Computed values

Formula & Space group & Functional & Superconducting temperature by isotropic Eliashberg theory in r2SCAN, with any correction for spin-orbit coupling [K] \\
\hline
RbRhP & P4/nmm & isotropic Eliashberg theory in r2SCAN & 0.0 \\